Simulation summary

Ca2Ag3Ga4Sn (space group P-4m2, tetragonal) by r2SCAN meta-GGA -> width of hyperbolic range 0.00 eV, mean interband ε2 from 800 to 2500 nm 33
Sr2NpHfO6 (space group C2/m, monoclinic) by r²SCAN+U -> mean Bader charge (Sr) 1.62 e, mean Bader charge (Np) 2.47 e, mean Bader charge (Hf) 2.68 e, mean Bader charge (O) -1.40 e
CaGeP2S6 (space group P1, triclinic), (001) facet by r2SCAN meta-GGA -> surface energy 0.02 J/m2
FrCoTaO2F4 (space group C2, monoclinic) by r²SCAN+U -> nearest neighbours (Ta–O) 1.80 Å, nearest neighbours (Ta–F) 1.98 Å, nearest neighbours (Co–O) 2.00 Å, nearest neighbours (Co–F) 2.01 Å, nearest neighbours (Fr–F) 3.13 Å
CrTiVS4 (space group Cm, monoclinic) by r2SCAN meta-GGA -> net magnetic moment 0.00 μB/atom
junction between Al0.375Ga0.625As0.125Sb0.875 and In0.375Al0.5Ga0.125As0.5625Sb0.4375 on GaSb(001) by HSE06 with spin–orbit coupling -> electron barrier from the first layer into the second -0.318 eV, hole barrier from the first layer into the second 0.272 eV, calculated first layer's gap 0.992 eV, calculated second layer's gap 0.945 eV
Ca8Al2Si (space group Immm, orthorhombic) by r2SCAN meta-GGA -> site moments (Si) -0.04 μB
Hf2Co2Zn (space group Immm, orthorhombic), (010) facet, 10.3 Å thin film by HSE06 hybrid DFT -> work function 3.83 eV
PbB5O7F3 (space group Cmc2_1, orthorhombic) by r2SCAN meta-GGA -> mean Bader charge (Pb) 1.63 e, mean Bader charge (B) 2.45 e, mean Bader charge (O) -1.62 e, mean Bader charge (F) -0.86 e
HgNpVI6 (space group P312, trigonal) by r²SCAN+U+rVV10 -> energy above hull 135 meV/atom, density 5.20 g/cm³
Ac2CrO6 (space group C2/c, monoclinic) by r2SCAN meta-GGA -> mean Bader basin volume (Cr) 7.0 Å³, mean Bader basin volume (Ac) 21.7 Å³, mean Bader basin volume (O) 14.9 Å³
OsSe6 (space group P-3, trigonal) by r²SCAN+rVV10 -> volume 23.5 Å³/atom